Calculated properties

ZrCu2TeS2 in C2/m | r²SCAN | mean Bader charge (Cu) 0.36 e | mean Bader charge (Zr) 1.95 e | mean Bader charge (Te) -0.75 e | mean Bader charge (S) -0.96 e
MgAg2SbS4 in I-4 | r2SCAN+rVV10 | mean Bader charge (Ag) 0.43 e | mean Bader charge (Mg) 1.67 e | mean Bader charge (Sb) 1.36 e | mean Bader charge (S) -0.97 e
PtTi5Sb3 in P63/mcm | r²SCAN | mean Bader charge (Ti) 1.16 e | mean Bader charge (Pt) -1.44 e | mean Bader charge (Sb) -1.46 e
SrGe3 in I4/mmm | r²SCAN | mean Bader charge (Sr) 1.36 e | mean Bader charge (Ge) -0.45 e
Ga2ZnRh3 in P-3m1 | r²SCAN | mean Bader charge (Rh) -0.61 e | mean Bader charge (Zn) 0.53 e | mean Bader charge (Ga) 0.66 e
In2AuPd5 in Pbam | r²SCAN | mean Bader charge (Pd) -0.27 e | mean Bader charge (Au) -0.38 e | mean Bader charge (In) 0.88 e
C12H16K2MgN12O16 in C2/m | r2SCAN+rVV10 | mean Bader charge (K) 0.91 e | mean Bader charge (Mg) 1.77 e | mean Bader charge (C) 1.96 e | mean Bader charge (O) -1.27 e | mean Bader charge (N) -1.35 e | mean Bader charge (H) 0.58 e
ordered K0.5Li0.5BeCl3 in R-3 | r2SCAN+rVV10 | mean Bader charge (K) 0.87 e | mean Bader charge (Li) 0.92 e | mean Bader charge (Be) 1.72 e | mean Bader charge (Cl) -0.87 e